DFT-r2SCAN run on RaEuTa2O7 (Immm, No. 71) finished: Ra-6d N(E_F) per eV per Ra atom = 0.001, Eu-5d N(E_F) per eV per Eu atom = 0.009, Eu-4f N(E_F) per eV per Eu atom = 2.77, Ta-5d N(E_F) per eV per Ta atom = 0.075, O-2p N(E_F) per eV per O atom = 0.010
DFT-r2SCAN run on Ti2AlSn (P4/mmm, No. 123) finished: abs. cross section per particle volume (small sphere in water, 400–700 nm) = 16 μm²/μm³, abs. cross section per particle volume (small sphere in water, 700–1350 nm) = 6.9 μm²/μm³
DFT-HSE06 run on KTP-type KGeO(PO4), missing O atom, position 4a, x/a = 0.23, y/b = 0.55, z/c = 0.69 finished: (2+/0) charge transition level above the VBM = 3.13 eV, (2+/0) charge transition level below the CBM = 2.51 eV, (0/1-) charge transition level above the VBM = 4.37 eV, (0/1-) charge transition level below the CBM = 1.27 eV, (1-/2-) charge transition level above the VBM = 4.52 eV, (1-/2-) charge transition level below the CBM = 1.12 eV
DFT-r2SCAN run on Rb3TmNb2O8 (P-3m1) finished: formation energy per atom = -2.86 eV atom⁻¹
GFN1-xTB (tight binding) run on ordered In0.25Ga0.25Al0.5P (I-4, No. 82) finished: cell volume per atom = 22.7 Å³ per atom
r2SCAN+U run on Rb7SmFe6O2(PO4)8 (P-1, No. 2) finished: formation energy per atom = -2.44 eV atom⁻¹
HSE06 + SOC run on LuBi2O4Cl (P4/mmm), electrons finished: peak thermoelectric power factor per relaxation time at 300 K = 2.4 ×10¹⁰ W/(m K² s), peak thermoelectric power factor per relaxation time at 600 K = 6.5 ×10¹⁰ W/(m K² s), peak thermoelectric power factor per relaxation time at 900 K = 12 ×10¹⁰ W/(m K² s)
DFT-r2SCAN run on BaRuO4F(001) (P-1, No. 2), outermost layer 2 O, subsurface Ru, from the bulk band edges finished: surface ionization potential = 5.26 eV
r2SCAN+D3(BJ) run on ordered In0.5Ga0.5P0.25Sb0.75 (Cm, No. 8) finished: theoretical minimum direct band gap = 0.384 eV
r2SCAN+U run on Mn16Si15O44(PO4) (P1, No. 1) finished: density ρ = 3.77 g/cm^3, formation energy ΔE_cp relative to the most competing phases = 39 meV per atom, D(E_F) = 0.03 per eV per atom
DFT-r2SCAN run on ZrAuAl (F-43m, No. 216) finished: electron band mass = 0.40 m_e
DFT-HSE06 run on Cu2Ga2Se3Te (C2) finished: theoretical largest energy gap near the Fermi level = 1.327 eV, theoretical E_gap (HOMO-LUMO) = 1.327 eV
r2SCAN + SOC run on KNaMg2P2 (P4mm) finished: spin-orbit-induced spin splitting in the valence band = 0.00 meV, conduction-electron spin splitting = 0.00 meV
DFT-HSE06 run on α-SnO, missing Sn atom complexed with a Ga substitutional on Sn finished: binding energy E_b (energy released on pairing) for (Ga_Sn–v_Sn)′ from Ga_Sn• + v_Sn′′ = 0.95 eV
r2SCAN+rVV10 run on NaSnP(01-18) (R3m, No. 160) (remark: may be polar) finished: surface energy σ = 0.66 J m⁻²
DFT-PBEsol run on Ca2YAl9 (R-3m, No. 166), neutral missing Al atom (site 1 of 3), 48-atom supercell, referenced to the pure elements finished: formation energy = 1.44 eV